Zn on CdZnTe2(110) by r2SCAN with HSE06 band edges (remark: this method failed a lab check: a barrier's change between two contacts on one III–V crystal; this method failed a lab check: a barrier's change between two nitrides or other such compounds on Si or Ge) → n-type Schottky barrier 0.680 eV, p-type Schottky barrier 0.797 eV
NiSb/diamond(001) by r2SCAN with HSE06 band edges (remark: this method failed its lab check) → n-type Schottky barrier 4.60 eV, p-type Schottky barrier 0.69 eV